Formula	Symmetry	Case	Theory	Result
BaHgO2	P6_322, #182	-	r²SCAN	computed bandgap energy 2.8 eV
CsRb3Cu2As2	Pm, #6	-	r²SCAN+rVV10	compression modulus 22 GPa
TlAg2AlF6	R-3, #148	-	HSE06	computed bandgap energy 4.2 eV
P63/mmc InSe(0001) on R-3 La4Ti3O12(01-12)	-	-	r²SCAN+rVV10	work of interfacial separation 0.34 J/m2; closest atomic contact across the interface 3.14 Å; interfacial dipole 0.36 eV
TiPtSn(110) (F-43m)/RbHoSe2(10-14) (R-3m)	-	-	r²SCAN+rVV10	work of interfacial separation 0.97 J/m2; closest atomic contact across the interface 2.61 Å; interfacial dipole 1.38 eV
Ti4CO5	C2/m	-	r²SCAN+U	Ti 3d PDOS at EF (states/eV/Ti atom) 0.68; C 2p PDOS at EF (states/eV/C atom) 0.040; O 2p PDOS at EF (states/eV/O atom) 0.064
TiTaC	Pmn2_1, #31	-	r²SCAN	magnetic moment 0.0 μ_B/atom
Hf6RuGa2	P-62m, #189	lead substituting for gallium, 1/6 substitution	BLYP	near-Fermi-level density of states (DOS, window half-width ≈ 0.4 eV) 0.960 states/eV per atom